Formula, Symmetry, Theory, Remark, Result
Ga1 Hf4 N2, "Cmcm, #63", DFT (r2SCAN), -, cell volume V (28 atoms) 418.3 Å³
Pt1 Te1, "R-3m, #166", r2SCAN+rVV10, -, unit-cell volume (hexagonal axes) 291.2 Å³; number of atoms in the cell 12
Cu1 Ru3 Ti4, "Pmmm, #47", DFT (PBEsol), -, unit cell volume 112.6 Å³; number of atoms in the cell 8; volume per atom 14.07 Å³
Mg2 Pb3 S8 Sn3, "Cm, #8", PET-OMAD-S (machine-learned potential), -, unit cell volume (32 atoms) 730.5 Å³
Ge2 Pd1 Ti1, "Pmn21, #31", DFT (PBE), -, unit-cell volume (8 atoms) 132.7 Å³
NbPd6Zn, P4/mmm, SOGGA, -, unit cell volume (8 atoms) 115.4 Å³
Ni1 Pt5, "P4/mmm, #123", MACE-MPA-0 (machine-learned potential), -, volume of the conventional unit cell (Z = 1) 89.92 Å³
HfO2, P42/nmc, DFT (PBEsol), -, unit cell volume (Z = 2) 65.70 Å³
GeSiO4, C2221, DFT (r2SCAN), -, cell volume 344.0 Å³; number of formula units Z 4; volume per atom 14.33 Å³
Ac1 Bi1 Pd2, "Fm-3m, #225", DFT (r2SCAN), -, unit cell volume 381.9 Å³; number of formula units Z 4
Li2ScBiTe4, P2/m, PET-MAD-S 1.6 (machine-learned potential), -, volume of the unit cell (8 atoms) 224.6 Å³
HfPtSi, Pnma, DFT (PBE), -, unit cell volume 195.8 Å³; number of atoms in the cell 12
Fe1 Ni4 Pd2 Pt1, "Pmmm, #47", DFT (r2SCAN), -, unit cell volume 100.5 Å³; number of formula units Z 1
Al2 S3, "C2/c, #15", DFT (PBEsol), -, volume of the conventional unit cell (Z = 4) 352.5 Å³
Ag1 Cu6 Pt1, "P-6m2, #187", MACE-MPA-0 (machine-learned potential), -, conventional cell volume 105.8 Å³; number of atoms in the cell 8
cubic Zr2C, "Fd-3m, #227", DFT (r2SCAN), -, unit cell volume (Z = 16) 838.1 Å³
N1 Ta1, "P63/mmc, #194", PET-OMAD-S (machine-learned potential), -, cell volume 42.54 Å³; number of formula units Z 2
InAsSe, Pbam, hybrid DFT (HSE06), -, unit cell volume (24 atoms) 709.7 Å³
Fe1 Zn1 Zr2, "Cmmm, #65", SevenNet-0 (machine-learned potential), -, conventional cell volume 137.1 Å³; number of formula units Z 2
Be1 Se7 Te1 Zn7, "R3m, #160", DFT (r2SCAN), -, "unit-cell volume (hexagonal axes, 48 atoms) 1092 Å³; volume per atom 22.74 Å³"
Cu1 In2 Li1 S4, "I-4, #82", DFT (r2SCAN), -, cell volume 351.2 Å³; number of formula units Z 2
In2 Mg1 Sr1 Zn1, "I-4m2, #119", DFT (r2SCAN), -, volume of the conventional unit cell 259.7 Å³; number of atoms in the cell 10
Al12 As2 P9 Sb1, "Cm, #8", SevenNet-0 (machine-learned potential), -, unit cell volume (Z = 2) 1045 Å³
Bi2 Ni1 O6 Y1, "R3, #146", r2SCAN+U, -, cell volume (hexagonal axes) 418.5 Å³; number of atoms in the cell 30; volume per atom 13.95 Å³
Co1 Ni1 Ru1 Si6, "P3m1, #156", DFT (PBEsol), -, unit cell volume 120.4 Å³; number of atoms in the cell 9
Co4 Fe3 Si2, "P-3m1, #164", hybrid DFT (HSE06), doubtful, unit cell volume (Z = 1) 102.4 Å³
Ag1 O2 Rb1, "Cmcm, #63", r2SCAN+rVV10, -, cell volume V 323.8 Å³; number of atoms in the cell 16
Ge1 S1 Y2, "I41/amd, #141", r2SCAN+rVV10, -, volume of the unit cell (16 atoms) 371.7 Å³
cinnabar-type HgSe, "P3221, #154", DFT (r2SCAN), -, unit cell volume (6 atoms) 167.0 Å³
Al2 Ca1 Mg2 N4, "Cm, #8", DFT (PBEsol), -, unit cell volume (Z = 2) 215.3 Å³
CdZn6S7, R3m, DFT (r2SCAN), -, "conventional cell volume (hexagonal axes, 42 atoms) 853.8 Å³"
tetragonal BaNi2P4, -, HISS+SOC, -, cell volume V (14 atoms) 239.8 Å³